{"formula": "Ca2NCl", "sg": "R-3m", "xc": "PBEsol", "unit cell volume (hexagonal axes, Z = 3) [Å³]": 221.5}
{"formula": "Mg2Cu3Ge", "sg": "P63/mmc", "xc": "MS2", "volume of the unit cell [Å³]": 171.8, "number of atoms in the cell": 12}
{"formula": "Ga2Sn2S5", "sg": "Pna21", "xc": "r2SCAN+D3", "unit-cell volume [Å³]": 843.8, "number of atoms in the cell": 36}
{"formula": "RbMgAs", "sg": "P4/nmm", "xc": "r2SCAN", "unit cell volume [Å³]": 171.9, "number of formula units Z": 2}
{"formula": "MgAl2SiO6", "sg": "P-3m1", "xc": "PBEsol+D3(BJ)", "unit-cell volume [Å³]": 97.24, "number of formula units Z": 1}
{"formula": "fcc Pd", "xc": "PBE", "cell volume (4 atoms) [Å³]": 61.25, "volume per atom [Å³]": 15.31}
{"formula": "Au2CuGe3", "sg": "P-3m1", "xc": "r2SCAN+D3(BJ)", "unit cell volume [Å³]": 213.7, "number of formula units Z": 2, "volume per atom [Å³]": 17.81}
{"formula": "Sc4ZrLi5", "sg": "P4/mmm", "xc": "PET-OMAD-S (machine-learned potential)", "volume of the unit cell [Å³]": 197.8, "number of atoms in the cell": 10, "volume per atom [Å³]": 19.78}